Calculations on Al3NbNi2 [P4/mmm, #123] with PET-OMat-S (machine-learned potential) yield a conventional cell volume of 81.55 Å³ and a number of atoms in the cell of 6.
Calculations on cubic barium fluoride [Fm-3m, #225] with AM05 yield a conventional cell volume of 235.8 Å³, a number of formula units Z of 4 and a volume per atom of 19.65 Å³.
With rev-vdW-DF2, we obtain for YTiZr [P3m1] a conventional cell volume (3 atoms) of 69.67 Å³.
Calculations on Ge6SSeTe4 [Cm] with MACE-MPA-0 (machine-learned potential) yield a conventional cell volume (24 atoms) of 779.2 Å³.
Calculations on Sc4As3Se [Pm-3m] with SCAN+rVV10 yield a conventional cell volume of 162.3 Å³ and a number of formula units Z of 1.
With r²SCAN+rVV10, we obtain for thulium oxyiodide [P4/nmm, #129] a conventional cell volume of 135.7 Å³ and a number of formula units Z of 2.
Calculations on delta-MoN [P63mc] with optB86b-vdW yield a conventional cell volume of 160.2 Å³ and a number of formula units Z of 8.
Calculations on gadolinium tantalate [P2/c, #13] with DFT (PBEsol) yield a conventional cell volume of 149.5 Å³ and a number of formula units Z of 2.
Calculations on In2PdRh [Fm-3m, #225] with r2SCAN meta-GGA yield a conventional cell volume (Z = 4) of 272.2 Å³.
Calculations on AsLa2Te [R-3m, #166] with r2SCAN meta-GGA yield a conventional cell volume (hexagonal axes) of 383.4 Å³ and a number of formula units Z of 3.
Calculations on Mo4N3Re [P3m1, #156] with r2SCAN meta-GGA yield a conventional cell volume of 90.96 Å³ and a number of atoms in the cell of 8.
Calculations on Cs2F6PbZn [Fm-3m, #225] with r2SCAN meta-GGA yield a conventional cell volume (40 atoms) of 727.2 Å³ and a volume per atom of 18.18 Å³.
With HSE06 hybrid DFT, we obtain for In3SbSe2 [Fmmm, #69] a conventional cell volume of 626.0 Å³ and a number of formula units Z of 4.
With PBE+D3(BJ), we obtain for Nb3ReS4Se4 [P3m1, #156] a conventional cell volume (Z = 1) of 233.7 Å³ and a volume per atom of 19.48 Å³.
With PET-OMAD-S (machine-learned potential), we obtain for ordered ZnS0.5Se0.5 [P3m1, #156] a conventional cell volume (4 atoms) of 83.06 Å³ and a volume per atom of 20.77 Å³.
Calculations on Ag2AlGaO4 [Pc, #7] with HSE06 hybrid DFT yield a conventional cell volume (16 atoms) of 213.1 Å³.